First-principles data

formula  symmetry  functional  result
TiRhAs  F-43m  DFT-LDA  volume of the unit cell 193.9 Å³; number of atoms in the cell 12
orthorhombic PbSnO2  Cmc21  DFT-LDA  volume of the unit cell 271.8 Å³; number of formula units Z 4
tetragonal ScCu2  I4/mmm  HSE06 hybrid DFT  volume of the unit cell (Z = 2) 91.50 Å³
orthorhombic RbHg2AlTe4  I222  r2SCAN meta-GGA  volume of the unit cell 609.9 Å³; number of formula units Z 2; volume per atom 38.12 Å³
sulphotsumoite (Bi3Te2S)  -  r2SCAN meta-GGA  volume of the unit cell 403.8 Å³; number of formula units Z 2
tetragonal Ag16Zn8TiSi7Se32  I-4  HSE06 hybrid DFT  volume of the unit cell (128 atoms) 3146 Å³
tetragonal SiAs4S4  I-4  r2SCAN+rVV10  volume of the unit cell (18 atoms) 446.4 Å³
hexagonal LuCuSi  P63mc  PET-OMat-S (machine-learned potential)  volume of the unit cell (Z = 2) 103.7 Å³